{"formula": "CdZnSe2", "sg": "P-4m2", "case": "neutral Se vacancy, Se-rich", "xc": "r²SCAN+rVV10", "defect formation energy without geometry optimisation [eV]": 4.17, "net moment change [μ_B]": 0.0}
{"formula": "cubic SrTiO₃ (110) deposited on monoclinic LaTaO₄ (100)", "xc": "r²SCAN+rVV10", "work of interfacial separation [J/m2]": 1.25, "minimum atom–atom distance between film and substrate [angstrom]": 2.37, "interfacial dipole [eV]": 0.165}
{"formula": "cubic Hf₂MnRh", "sg": "Fm3̄m, cubic", "xc": "DFT (r2SCAN)", "ħω_p (intraband, unscreened) [eV]": 2.56, "lowest bulk plasmon energy [eV]": 13.76, "solar absorptance αs (opaque) [%]": 44, "visible light transmission (VLT) through a 10 nm film [%]": 21, "mean interband ε″ (800–2500 nm)": 38}
{"formula": "Mg3Sn5O8", "sg": "Cmm2", "case": "sheet, 2 layers", "xc": "HSE06+D3", "remark": "doubtful", "E_vac − E_VBM [eV]": 5.17}
{"formula": "hexagonal GdHI₂", "sg": "P6₃/mmc, hexagonal", "xc": "hybrid DFT (HSE06)", "calculated Eg^dir [eV]": 3.85, "calculated Eg (with SOC) [eV]": 3.41}
{"formula": "tetragonal Tc₂Fe", "sg": "I4/mmm, tetragonal", "xc": "OFR2", "remark": "the magnetic order is undecided", "maximum atomic magnetic moment μ_max [μ_B]": 2.64, "net magnetization [T]": 0.91, "magnitude of the spin polarization at the Fermi level [%]": 2, "energy advantage of parallel spin alignment over the best alternative arrangement [meV per magnetic atom]": 2}
{"formula": "hexagonal HfNbCAs", "sg": "P6₃mc, hexagonal", "xc": "DFT (r2SCAN)", "average QTAIM atomic volume of Hf [Å^3]": 12.4, "average QTAIM atomic volume of Nb [Å^3]": 12.8, "average QTAIM atomic volume of C [Å^3]": 13.3, "average QTAIM atomic volume of As [Å^3]": 21.5}
{"formula": "tetragonal Ba₃CaF₈", "sg": "I4/mmm, tetragonal", "case": "at T = 300 K", "xc": "DFT (r2SCAN)", "heat-carrier mean free path (median) [nm]": 28, "κ-weighted median phonon speed [km s⁻¹]": 2.3, "τ_median of heat-conducting phonons [ps]": 11}
{"formula": "monoclinic Cu₂Tl₂STe₃", "sg": "C2, monoclinic", "xc": "DFT (PBEsol)", "minimum optical phonon frequency ω_min at the Γ point (imaginary modes negative) [cm^-1]": 39.30}
{"formula": "cubic Fe (110) on a rhombohedral CaMgC₂O₆ (101̄1) substrate", "xc": "r²SCAN+rVV10 with HSE06 band edges", "remark": "this method failed a lab check: a barrier's change between two metals on one substrate", "n-type Schottky barrier height [eV]": 2.33, "p-type Schottky barrier height [eV]": 4.87}
{"formula": "monoclinic Ca₂MnO₃(PO₄)", "sg": "Cm, monoclinic", "xc": "r²SCAN+U", "magnetic moment [μB/atom]": 0.00}
{"formula": "Y8InSe4", "sg": "I4/m", "case": "(101) surface, 7.5 Å film", "xc": "HISS", "remark": "doubtful: it includes the strain energy of another functional's geometry", "surface energy γ [J/m2]": 1.04}